Simulation summary

Formula	Symmetry	System	Functional	Remark	Calculated gap between filled and empty levels [eV]
InAlO₂	R3̄m, rhombohedral	Ti substitutional on Al (Ti_{Al}), site fraction 1/7	SG4	-	0.000
SbTe	P3̄m1, trigonal	Fe substitutional on Sb (Fe_{Sb}) (site 2 of 3), site fraction 1/24	DFT-r2SCAN	doubtful: the moment doesn't fit the electron count, so bands are partly filled on this k-mesh	0.000
In₃AlNP₃	Cm, monoclinic	-	optPBE-vdW	-	0.000
MgC₂	P4₂/mnm, tetragonal	Sn substitutional on Mg (Sn_{Mg}), site fraction 1/8	RS-DDH	-	2.039
PbSnS₂	R3̄m, rhombohedral	Sb substitutional on Sn (Sb_{Sn}), site fraction 1/7	MS-PBEl	-	0.000
SiGe	Pmma	Sb substituting for Si, 1 in 16	GFN1-xTB (tight binding)	-	0.000
HfSn₃S₇Se	Cm, monoclinic	Sb substitutional on S (Sb_{S}) (site 5 of 7), site fraction 1/14	DFT (LDA)	-	0.000